Simulation summary

tetragonal AgNbF₆ (P4₂/mcm) was studied in DFT (r2SCAN), where its unit cell volume equals 233.9 Å³ and its number of atoms in the cell equals 16. cubic Sc₁₁Mn₃Os (Fm-3m) was studied in DFT-PBE, where its unit cell volume (Z = 8) equals 2458 Å³. monoclinic Li₂Sc₂SiS₆ (Cc) was studied in DFT (r2SCAN), where its unit cell volume (Z = 4) equals 954.2 Å³. monoclinic BaLaGaSe₄ (P2₁/m) was studied in r2SCAN+rVV10, where its unit cell volume equals 402.2 Å³, its number of formula units Z equals 2 and its volume per atom equals 28.73 Å³. Within EAM (force field), FeCo2Ni4 (R-3m) is found to have a unit cell volume (hexagonal axes, Z = 3) of 232.3 Å³. Within rVV10, WTi3Se5Te3 (P3m1) is found to have a unit cell volume (Z = 1) of 292.1 Å³. Cu3Au-type TiIr₃ was studied in OFR2, where its unit cell volume (4 atoms) equals 56.71 Å³ and its volume per atom equals 14.18 Å³. Within DFT (r2SCAN), orthorhombic LaYNi₂ (Amm2) is found to have a unit cell volume (8 atoms) of 170.0 Å³. WCo2B4 (Immm) was studied in r2SCAN+rVV10, where its unit cell volume (Z = 2) equals 113.2 Å³. Within rSCAN, trigonal Ge₆Si₅C (P3m1) (remark: doubtful: the cell isn't fully relaxed) is found to have a unit cell volume (12 atoms) of 236.5 Å³. monoclinic Sc₆As₂S (C2/m) was studied in DFT-PBEsol, where its unit cell volume equals 353.8 Å³, its number of atoms in the cell equals 18 and its volume per atom equals 19.66 Å³. In4GeP2S (I-42m) was studied in DFT-PBEsol, where its unit cell volume equals 422.1 Å³ and its number of formula units Z equals 2. Within MACE-MPA-0 (machine-learned potential), tetragonal In₂GaP₂As (I-4m2) is found to have a unit cell volume (12 atoms) of 306.9 Å³. Within DFT (r2SCAN), orthorhombic TaWRe (Cmmm) is found to have a unit cell volume (Z = 4) of 193.1 Å³. Within DFT (r2SCAN), cubic PtAsP (P2₁3) is found to have a unit cell volume (12 atoms) of 201.8 Å³. Within DFT (r2SCAN), Sc2AlInO6 (P21/c) is found to have a unit cell volume of 211.1 Å³ and a number of formula units Z of 2.